Task: estimate the DFT (r2SCAN) result for InAuNiSn (P3m1) (+0.75% biaxial strain in the (11-20) plane).
Answer: ε⊥ (normal to the (112̄0) plane) -0.966 %

Task: estimate the DFT (r2SCAN) result for anti-NiAs-type niobium nitride (-0.5% biaxial strain in the (11-20) plane).
Answer: ε⊥ (normal to the (112̄0) plane) 0.312 %